Computed values

| crystal | symmetry | system | lab value | theory | remark | formation energy from the elements [eV atom⁻¹] |
|---|---|---|---|---|---|---|
| Ba2Cu2I | P-6m2, #187 | - | - | r²SCAN | - | -0.68 |
| KGa2I3Br4 | P1, #1 | - | - | r2SCAN+rVV10 | - | -1.01 |
| RbLuO2 | R-3m | - | - | r2SCAN+rVV10 | - | -3.02 |
| LuMg2Zn4 | I4/mmm, #139 | - | - | r²SCAN | - | -0.20 |
| ScIr6Ga | Fm-3m | - | - | GGA-PBE | - | -0.30 |
| Cs3Fe4(PO4)4 | P1, #1 | - | - | r²SCAN | - | -2.15 |
| Bi2O(SO4)2 | C2, #5 | - | - | GGA-PBE | - | -1.28 |
| SrCuSF | Cmme, #67 | - | - | r²SCAN | - | -2.29 |
| Sr3AsN | Pm-3m, #221 | - | - | GGA-PBE | - | -0.87 |
| SrBeSi | P6_3/mmc, #194 | - | - | r²SCAN | - | -0.33 |
| Pb2NiIrO6 | C2/m, #12 | - | - | r²SCAN | - | -1.04 |
| higher manganese silicide Mn4Si7 | - | - | formation enthalpy = -73.7 kcal/mol (tetragonal, 298 K) | r²SCAN | - | -0.24 |
| LaBeON | I212121 | - | - | r²SCAN | - | -1.90 |
| TlAgI2 | I4/mcm, #140 | - | - | HSE | - | -0.56 |
| MgHfN2 | R-3m, #166 | - | - | HSE | - | -1.52 |
| RbPb | I4_1/acd, #142 | non-spin-polarized | - | r2SCAN+rVV10 | - | -0.35 |
| RbAcS2 | R-3m, #166 | - | - | r2SCAN+rVV10 | - | -2.18 |
| SrRh2Zn2 | I4/mmm | - | - | r²SCAN | - | -0.35 |
| HfOsSi | Pnma, #62 | - | - | r²SCAN | - | -0.90 |
| Bi2GaAlO6 | Cm | - | - | r2SCAN+rVV10 | - | -2.03 |
| AgGaCl4 (silver tetrachlorogallate) | Cmcm, #63 | - | - | r²SCAN | - | -1.13 |
| NaCdAs | P6_3/mmc, #194 | - | - | r2SCAN+rVV10 | - | -0.42 |
| AlP3N4 | P-43m, #215 | - | - | GGA-PBEsol | - | 0.47 |
| Mg4Ti3C2 | R-3m, #166 | - | - | r²SCAN | - | -0.50 |
| Ni6SnTeSe | I4mm, #107 | - | - | r²SCAN | - | -0.19 |
| InS | - | sheet | - | MACE-MPA-0 (machine-learned potential) | doubtful: it includes the strain energy of another functional's geometry | -0.54 |
| TiReSi4 | Cmmm, #65 | - | - | r²SCAN | - | -0.41 |
| Li2MnVF6 | P2/c | - | - | r2SCAN+U | - | -3.03 |
| BaCu2O2 | Fmmm, #69 | - | - | HSE | - | -1.26 |
| SrLa3Co2O8 | Cm, #8 | - | - | r2SCAN+U | - | -2.90 |
| YBeI | P-3m1, #164 | - | - | r2SCAN+rVV10 | - | -0.79 |
| LaLuO3 (lanthanum lutetium oxide) | R-3c, #167 | - | - | HSE | - | -3.54 |